First-principles data

| Compound | Symmetry | Theory | Remark | Result |
|---|---|---|---|---|
| LiCuNp₂O₂Se₂ | P4̄m2, No. 115 | r2SCAN meta-GGA | - | unit cell volume (Z = 1) 138.3 Å³ |
| RbEr(SO₄)₂ | R32, No. 155 | r2SCAN meta-GGA | - | unit cell volume (hexagonal axes, Z = 3) 553.3 Å³ |
| SrScAg₂Ga₂ | P3̄m1, No. 164 | r2SCAN-L | - | unit cell volume (Z = 1) 133.5 Å³ |
| Zn₆S₂Se₃Te | Cm, No. 8 | DFT (PBEsol) | - | unit cell volume (Z = 2) 531.2 Å³ |
| LaTeF | P4/nmm | r2SCAN+rVV10 | - | unit cell volume (Z = 2) 140.0 Å³ |
| RbFeSe₂ | C2/c, No. 15 | r2SCAN+rVV10 | - | unit cell volume (16 atoms) 464.0 Å³ |
| Ga7AlAs8 | P3m1 | DFT (PBEsol) | - | unit cell volume (16 atoms) 363.6 Å³ |
| CsLi2NbS4 | I-42m | r2SCAN+rVV10 | - | unit cell volume (Z = 2) 412.8 Å³; volume per atom 25.80 Å³ |
| Ga₄AlAs₅ | Imm2, No. 44 | r2SCAN meta-GGA | - | unit cell volume 455.6 Å³; number of atoms in the cell 20 |
| RuNi | R3̄m, No. 166 | rSCAN | - | unit cell volume (hexagonal axes, Z = 3) 72.96 Å³ |
| Pt₃In₅ | P4/nmm, No. 129 | r2SCAN meta-GGA | - | unit cell volume (16 atoms) 333.6 Å³ |
| Ni₁₂Zn₄C₃ | Im3̄m, No. 229 | r2SCAN meta-GGA | - | unit cell volume (38 atoms) 398.6 Å³ |
| Co₂TaAl | P4/mmm, No. 123 | r2SCAN meta-GGA | - | unit cell volume (4 atoms) 52.76 Å³ |
| K₂SbClF₆ | P1, No. 1 | r2SCAN meta-GGA | - | unit cell volume 203.1 Å³; number of atoms in the cell 10 |
| Sb2RuFeO6 | Cm | r2SCAN meta-GGA | - | unit cell volume (Z = 2) 267.3 Å³; volume per atom 13.36 Å³ |
| Hf₄In₂BN | P3̄m1, No. 164 | r2SCAN meta-GGA | - | unit cell volume (Z = 1) 142.7 Å³; volume per atom 17.84 Å³ |
| PtAu₂CdZn₄ | R3̄m, No. 166 | PET-OMat-S (machine-learned potential) | - | unit cell volume (hexagonal axes, Z = 3) 393.0 Å³ |
| AgZnSe₂ | P4̄m2, No. 115 | r2SCAN meta-GGA | - | unit cell volume (16 atoms) 386.4 Å³ |
| Mo₃V₂ | P4/mmm, No. 123 | r2SCAN meta-GGA | - | unit cell volume (10 atoms) 146.4 Å³ |
| Ac₂ZrS₅ | Pbam, No. 55 | r2SCAN meta-GGA | - | unit cell volume (Z = 2) 392.0 Å³ |
| TiIr₅ | F4̄3m, No. 216 | DFT (PBEsol) | - | unit cell volume 366.7 Å³; number of atoms in the cell 24; volume per atom 15.28 Å³ |
| Sr2CuI6 | C2/m | rVV10 | - | unit cell volume 654.5 Å³; number of atoms in the cell 18 |
| MnCo₄Al₅ | P4/mmm, No. 123 | r2SCAN meta-GGA | doubtful | unit cell volume (10 atoms) 117.3 Å³ |
| In₂Ga₄N₃Sb₃ | P3m1, No. 156 | r2SCAN meta-GGA | - | unit cell volume 251.2 Å³; number of atoms in the cell 12 |